Formula  Space group  Theory  Density of states within about 0.2 eV of the Fermi level [states/eV per atom]
Y2Sc2BiS3  Cmmm  vdW-DF-cx  0.434